compound & symmetry & method & result \\
\hline
Ti$_5$Ge$_2$Bi & I4/mcm & DFT-r2SCAN & mean Bader effective charge Q$_B$ of Ti 1.01 e; mean Bader effective charge Q$_B$ of Ge -1.68 e; mean Bader effective charge Q$_B$ of Bi -1.69 e \\
Mg$_2$K$_2$RbF$_7$ & I4/mmm & DFT-r2SCAN & mean Bader effective charge Q$_B$ of Rb 0.89 e; mean Bader effective charge Q$_B$ of K 0.89 e; mean Bader effective charge Q$_B$ of Mg 1.79 e; mean Bader effective charge Q$_B$ of F -0.89 e \\
V4AuGaN2 & P-6m2 & DFT-r2SCAN & mean Bader effective charge Q$_B$ of V 1.28 e; mean Bader effective charge Q$_B$ of Au -0.92 e; mean Bader effective charge Q$_B$ of Ga -0.69 e; mean Bader effective charge Q$_B$ of N -1.76 e \\
FeK$_2$P$_2$O$_7$ & P$\bar{4}$2$_1$m & r2SCAN+U & mean Bader effective charge Q$_B$ of K 0.89 e; mean Bader effective charge Q$_B$ of Fe 1.50 e; mean Bader effective charge Q$_B$ of P 3.86 e; mean Bader effective charge Q$_B$ of O -1.57 e \\
Zn$_2$Tb & Imma & DFT-r2SCAN & mean Bader effective charge Q$_B$ of Tb 1.48 e; mean Bader effective charge Q$_B$ of Zn -0.74 e \\
AlV$_3$Zr$_2$ & R$\bar{3}$m & DFT-r2SCAN & mean Bader effective charge Q$_B$ of Zr 1.04 e; mean Bader effective charge Q$_B$ of V -0.39 e; mean Bader effective charge Q$_B$ of Al -0.89 e \\
Ga$_2$BaO$_3$S & Imm2 & DFT-r2SCAN & mean Bader effective charge Q$_B$ of Ba 1.62 e; mean Bader effective charge Q$_B$ of Ga 1.78 e; mean Bader effective charge Q$_B$ of O -1.35 e; mean Bader effective charge Q$_B$ of S -1.13 e \\
ordered Ba$_{0.5}$Sr$_{0.5}$Zn & Pmc2$_1$ & DFT-r2SCAN & mean Bader effective charge Q$_B$ of Ba 1.00 e; mean Bader effective charge Q$_B$ of Sr 1.21 e; mean Bader effective charge Q$_B$ of Zn -1.10 e \\
SrPdAuAl2 & P4/nmm & DFT-r2SCAN & mean Bader effective charge Q$_B$ of Sr 1.40 e; mean Bader effective charge Q$_B$ of Pd -2.49 e; mean Bader effective charge Q$_B$ of Au -1.71 e; mean Bader effective charge Q$_B$ of Al 1.40 e \\
PdPbBaF$_6$ & Aea2 & DFT-r2SCAN & mean Bader effective charge Q$_B$ of Ba 1.73 e; mean Bader effective charge Q$_B$ of Pb 1.64 e; mean Bader effective charge Q$_B$ of Pd 1.14 e; mean Bader effective charge Q$_B$ of F -0.75 e \\
ordered Hf$_{0.5}$Zr$_{1.5}$Bi & Cmmm & DFT-r2SCAN & mean Bader effective charge Q$_B$ of Hf 0.30 e; mean Bader effective charge Q$_B$ of Zr 0.77 e; mean Bader effective charge Q$_B$ of Bi -1.30 e \\
AuTh & Cmcm & DFT-r2SCAN & mean Bader effective charge Q$_B$ of Th 1.61 e; mean Bader effective charge Q$_B$ of Au -1.61 e \\
AgPd2Te6 & C2/m & r2SCAN+rVV10 & mean Bader effective charge Q$_B$ of Ag 0.15 e; mean Bader effective charge Q$_B$ of Pd -0.15 e; mean Bader effective charge Q$_B$ of Te 0.03 e \\
Ag$_2$Y$_2$Sr & P4/mbm & DFT-r2SCAN & mean Bader effective charge Q$_B$ of Sr 1.03 e; mean Bader effective charge Q$_B$ of Y 1.37 e; mean Bader effective charge Q$_B$ of Ag -1.88 e \\
In$_2$SrTe$_2$Se$_2$ & Cccm & r2SCAN+rVV10 & mean Bader effective charge Q$_B$ of Sr 1.54 e; mean Bader effective charge Q$_B$ of In 0.98 e; mean Bader effective charge Q$_B$ of Te -0.81 e; mean Bader effective charge Q$_B$ of Se -0.94 e \\
Zn$_3$IrLa$_2$Ge$_4$ & P$\bar{4}$m2 & DFT-r2SCAN & mean Bader effective charge Q$_B$ of La 1.52 e; mean Bader effective charge Q$_B$ of Ir -1.19 e; mean Bader effective charge Q$_B$ of Zn 0.04 e; mean Bader effective charge Q$_B$ of Ge -0.49 e \\